First-principles data

r²SCAN predicts that BaRh6SiSb3 (P-6m2) has a DOS(E_F) (with SOC) of 0.36 per eV per atom. r²SCAN gives Li2AgPS4 (Pmn21) an energy above the hull (EAH) of 0.0 meV atom⁻¹, a cohesive energy of 3.47 eV atom⁻¹ and a density of 2.90 g/cc. GW (G0W0 from r2SCAN) predicts that ordered Hg0.5Cd0.5Te (P-4m2) has a calculated smallest direct gap of 0.73 eV, a Z(VBM) of 0.72, a spectral weight of the quasiparticle peak at the CBM of 0.75, a calculated E_g (with SOC) of 0.49 eV and a calculated E_g^dir (with SOC) of 0.49 eV. HSE06 gives P substituting for Se (site 1 of 2) in BaGa2Se4 (Cccm) (1 in 16) (remark: doubtful: it includes the strain energy of another functional's geometry) a ΔE_sub of 2.45 eV. r2SCAN+rVV10 predicts that Ba2AgInTe5 (Cmc21) has an electron band mass of 0.54 m_0. HSE06 predicts that KTlCdSnS4 (I222) has a calculated direct gap E_g,dir of 3.482 eV. r2SCAN+rVV10 with HSE06 band edges predicts that antisite Te on the Sb sublattice in Sb2TeSe2 (R3m) (site 3a at 0 0 0, in the growth that favours it most) has a defect formation energy at mid-gap of 0.55 eV. r²SCAN predicts that Re4Al11 (P-1) has a modulus of elasticity in shear of 96.7 GPa, an elastic modulus (E) of 242 GPa, a Poisson's ratio σ of 0.25, a density of 7.66 g/cc, a bulk modulus of 159 GPa and a universal anisotropy index A^U of 0.53. r2SCAN+U gives MgV2O4 (P1) a 300 K effective density of valence-band states N_V of 4e+20 cm^-3, a VB1–VB2 splitting in the spin channel of the VBM of 0.08 eV and an E_VBM − E_VBM(opposite spin) of 0.08 eV. r²SCAN predicts that Ti4TaIr (C2/m) has a formation enthalpy of -0.39 eV atom⁻¹. HSE06 predicts that the (101) surface of Mn2GeSe4 (I-42m) (10.1 Å film) (remark: not the ground state; doubtful: this k-mesh is coarse for a metal) has a CBM depth below vacuum of 4.33 eV. r2SCAN with HSE06 band edges predicts that N substituting for O in normal spinel magnesium orthotitanate (Fd-3m) (in the growth that favours it most) has a defect formation energy of the 0 charge state for E_F at the valence band edge of 2.86 eV and a defect formation energy of the -1 charge state for E_F at the valence band edge of 5.68 eV.